Calculated properties

Task: estimate the DFT-PBEsol result for monoclinic In2Al2P3Sb [Pm].
Answer: conventional cell volume (8 atoms) 198.9 Å³ and volume per atom 24.86 Å³

Task: estimate the DFT-r2SCAN result for monoclinic Mg(BF4)F [C2/c].
Answer: conventional cell volume (28 atoms) 323.4 Å³

Task: estimate the DFT-PBEsol result for hexagonal MgZn5Se6 [P-62m].
Answer: conventional cell volume (Z = 1) 269.0 Å³

Q: What does WC give for cubic Cd6Si2NF [Fm-3m]?
A: The conventional cell volume is 753.8 Å³ and the number of formula units Z is 4.

Q: What does rSCAN give for PbSi5C2 [Amm2]?
A: The conventional cell volume is 263.6 Å³ and the number of formula units Z is 2.

Q: What does DFT-r2SCAN give for ilmenite-type LiTaO3?
A: The conventional cell volume (hexagonal axes, 30 atoms) is 335.2 Å³.

Task: estimate the DFT-HSE06 result for GaCuS2 [R-3m].
Answer: conventional cell volume (hexagonal axes, 12 atoms) 232.2 Å³ and volume per atom 19.35 Å³

Task: estimate the r2SCAN+rVV10 result for tetragonal K2ReI2Cl4 [I4/m].
Answer: conventional cell volume (18 atoms) 548.5 Å³

Q: What does HISS give for orthorhombic FeCo2NiB2 [Fmm2]?
A: The conventional cell volume (24 atoms) is 215.1 Å³.

Q: What does HISS+SOC give for tetragonal Hf3SiO8 [I-42m]?
A: The conventional cell volume (24 atoms) is 250.6 Å³.

Task: estimate the DFT-PBE result for rock-salt MgS.
Answer: conventional cell volume (8 atoms) 143.3 Å³ and volume per atom 17.91 Å³

Task: estimate the DFT-PBEsol result for NiH [Fm-3m].
Answer: conventional cell volume 49.39 Å³, number of atoms in the cell 8 and volume per atom 6.173 Å³

Q: What does PET-MAD-S 1.6 (machine-learned potential) give for rhombohedral CaHgBr2 [R-3m]?
A: The conventional cell volume (hexagonal axes, 12 atoms) is 456.0 Å³ and the volume per atom is 38.00 Å³.

Task: estimate the DFT-PBEsol result for rhombohedral IrPd2AgO6 [R3].
Answer: conventional cell volume (hexagonal axes) 348.2 Å³ and number of formula units Z 3

Q: What does DFT-r2SCAN give for hexagonal V2P [P-62m]?
A: The conventional cell volume (Z = 3) is 112.1 Å³ and the volume per atom is 12.46 Å³.

Task: estimate the PET-OMat-S (machine-learned potential) result for rhombohedral Bi.
Answer: conventional cell volume (hexagonal axes, 6 atoms) 220.0 Å³

Q: What does r2SCAN+U give for monoclinic Ag2ZnMnO4 [P2/m]?
A: The conventional cell volume (Z = 1) is 96.32 Å³.

Task: estimate the r2SCAN+rVV10 result for RbInSe2 [C2/c].
Answer: conventional cell volume (64 atoms) 2118 Å³ and volume per atom 33.10 Å³

Task: estimate the PET-MAD-S 1.6 (machine-learned potential) result for HfMoAs4 [Cm].
Answer: conventional cell volume 222.7 Å³ and number of formula units Z 2

Q: What does MS0 give for TlFeH6 [R-3] (remark: not the ground state)?
A: The conventional cell volume (hexagonal axes) is 229.4 Å³ and the number of atoms in the cell is 24.

Task: estimate the DFT-r2SCAN result for orthorhombic MnFeB2 [Pmc2_1].
Answer: conventional cell volume (Z = 2) 66.48 Å³

Q: What does HSEsol+SOC give for Ca3GeO [Imma]?
A: The conventional cell volume (20 atoms) is 407.7 Å³.

Q: What does HSE06+D3 give for monoclinic VMoF8 [C2/m]?
A: The conventional cell volume is 252.2 Å³, the number of atoms in the cell is 20 and the volume per atom is 12.61 Å³.

Task: estimate the DFT-r2SCAN result for rhombohedral Sc2CrZrS6 [R3].
Answer: conventional cell volume (hexagonal axes, Z = 3) 615.3 Å³

Task: estimate the TM result for marcasite-type FeSe2 [Pnnm].
Answer: conventional cell volume 96.51 Å³ and number of formula units Z 2

Task: estimate the r2SCAN+D3(BJ)-ATM result for HgB2C8N8 [P-3m1].
Answer: conventional cell volume 313.6 Å³ and number of atoms in the cell 19

Q: What does SevenNet-l3i5+D3(BJ) (machine-learned potential) give for alpha-cristobalite GeO2 [P41212]?
A: The conventional cell volume is 175.0 Å³, the number of atoms in the cell is 12 and the volume per atom is 14.58 Å³.

Q: What does SG4 give for monoclinic Ti3Al7 [C2/m]?
A: The conventional cell volume is 311.4 Å³ and the number of formula units Z is 2.

Q: What does MACE-MPA-0 (machine-learned potential) give for orthorhombic CoAl [Imma]?
A: The conventional cell volume is 194.0 Å³ and the number of formula units Z is 8.

Task: estimate the DFT-r2SCAN result for cubic Y12Co6In [Im-3].
Answer: conventional cell volume 924.9 Å³ and number of formula units Z 2

Q: What does DFT-PBEsol give for alpha-MoB2 [P6/mmm]?
A: The conventional cell volume (3 atoms) is 25.92 Å³.

Q: What does DFT-r2SCAN give for orthorhombic LaSc2Ge3 [Pnma]?
A: The conventional cell volume (Z = 4) is 527.5 Å³.